formula  space group  theory  remark  result
Sc3Co4Zn  R-3m  GGA-PBEsol  -  volume of the unit cell (hexagonal axes) 326.3 Å³; number of atoms in the cell 24
WPd2Ag  P63/mmc  r²SCAN  -  volume of the conventional unit cell 125.2 Å³; number of atoms in the cell 8
alpha-lead(II) oxide  P4/nmm, no. 129  LDA  -  unit-cell volume (Z = 2) 75.56 Å³; volume per atom 18.89 Å³
Cu1 Si1 Zr1  Pnma, no. 62  GGA-PBEsol  -  conventional cell volume (12 atoms) 181.5 Å³; volume per atom 15.13 Å³
NaRhO2  P63/mmc  r²SCAN  -  volume of the unit cell 86.96 Å³; number of formula units Z 2
NiCu2Zn  P4/mmm  r²SCAN  -  unit cell volume (Z = 1) 45.96 Å³
TaTe2Br2  C2/m  r2SCAN+rVV10  -  unit cell volume 582.2 Å³; number of formula units Z 4
Mo1 N4 U1  P4/mmm, no. 123  OFR2  -  unit cell volume 65.15 Å³; number of formula units Z 1
CuCdGaS3  Cm  HISS  -  unit cell volume 247.9 Å³; number of atoms in the cell 12
Fe2 O24 P6 Te1 Ti3  P1, no. 1  r2SCAN+U  -  cell volume (Z = 1) 451.4 Å³
tetragonal barium peroxide  I4/mmm, no. 139  PET-OMat-S (machine-learned potential)  -  conventional cell volume 103.6 Å³; number of atoms in the cell 6; volume per atom 17.27 Å³
Fe5 Sn1  Cmmm, no. 65  r²SCAN  -  conventional cell volume 158.0 Å³; number of atoms in the cell 12; volume per atom 13.17 Å³
Al1 B1 O4 Pb1  Pnma, no. 62  r2SCAN, at 300 K with vibrations  -  unit cell volume (Z = 4) 328.4 Å³; volume per atom 11.73 Å³
As8 Pd9  Fm-3m, no. 225  r2SCAN+rVV10  -  unit cell volume (Z = 4) 1312 Å³
Au1 Bi4 Rh1  I422, no. 97  MACE-MPA-0 (machine-learned potential)  -  unit cell volume (Z = 2) 305.5 Å³
Ag2 Al1 In1 Zn2 Zr2  P-4m2, no. 115  GGA-PBEsol  -  volume of the unit cell 140.8 Å³; number of formula units Z 1
C3 Hf2 Ta1  Immm, no. 71  GGA-PBEsol  -  unit cell volume (12 atoms) 141.5 Å³; volume per atom 11.79 Å³
InAlN2  P3m1  GGA-PBE  -  unit cell volume 52.91 Å³; number of atoms in the cell 4
C1 Mo1 Si1 Ti1  R3m, no. 160  PET-MAD-S 1.6 (machine-learned potential)  -  volume of the unit cell (hexagonal axes, 12 atoms) 154.2 Å³
Mo1 Se4 W1  P-6m2, no. 187  LDA  -  unit cell volume 117.3 Å³; number of formula units Z 1; volume per atom 19.55 Å³
In2NAs  Pmn21  GGA-PBE  -  unit cell volume 174.4 Å³; number of atoms in the cell 8
ScBa2TaO6  Amm2  AM05  -  cell volume (Z = 2) 278.7 Å³; volume per atom 13.94 Å³
Al3 As5 B2  R3m, no. 160  r2SCAN+D3(BJ)-ATM  -  cell volume (hexagonal axes, 30 atoms) 572.1 Å³
chi-phase Hf5Re24  -  r²SCAN  -  conventional cell volume 917.0 Å³; number of atoms in the cell 58
Cd6 S1 Se3 Te2  P3m1, no. 156  Stillinger-Weber (force field)  -  unit cell volume 349.8 Å³; number of formula units Z 1
Ba3HfO5  Aem2  r²SCAN  -  volume of the conventional unit cell (Z = 16) 2586 Å³
Al2 P1 Sb1  P3m1, no. 156  PET-MAD-S 1.6 (machine-learned potential)  -  volume of the conventional unit cell 99.31 Å³; number of formula units Z 1
Sc2IBr3  C2/m  r2SCAN+rVV10  -  unit cell volume 685.2 Å³; number of formula units Z 4; volume per atom 28.55 Å³
Co4 Fe5 Pd1  P4/mmm, no. 123  GGA-PBE  -  conventional cell volume (Z = 1) 119.7 Å³
rock-salt CrN  Fm-3m  r2SCAN+rVV10  not the ground state  unit-cell volume 73.18 Å³; number of atoms in the cell 8; volume per atom 9.148 Å³
Al1 Ga2 In1 O6  Cm, no. 8  MACE-MPA-0 (machine-learned potential)  -  unit cell volume 231.8 Å³; number of formula units Z 2
Ba1 Cu4 O5  Pmma, no. 51  r²SCAN  -  volume of the unit cell (20 atoms) 297.2 Å³